Zn2GaPN4 in I-4, Al on Zn's site, site 2a at 0 0 0
functional: HSE06
transition level above valence band (+1/0): 3.84 eV
transition level below conduction band (+1/0): 0.04 eV

Sr4Se3S in R-3m, rhombohedral, sulfur self-interstitial, under the most favorable growth conditions for the defect
functional: r²SCAN+rVV10 with HSE06 band edges
remark: further charges may be stable
formation energy with Fermi level at valence band top (charge 0): 1.48 eV
formation energy with Fermi level at valence band top (charge -2): 6.91 eV

Mg2SnSiP4 in I-4, tetragonal, phosphorus-site vacancy
functional: DD-RSH-CAM
transition level above valence band (0/-1): 1.70 eV
transition level below conduction band (0/-1): 0.80 eV

Ba2NdBiO6 in C2/m, monoclinic, free holes
functional: HSE06
Seebeck coefficient at 300 K (doping 1e+18 per cm³): 718 μV/K
Seebeck coefficient at 300 K (doping 1e+19 per cm³): 520 μV/K
Seebeck coefficient at 300 K (doping 1e+20 per cm³): 328 μV/K
Seebeck coefficient at 300 K (doping 1e+21 per cm³): 161 μV/K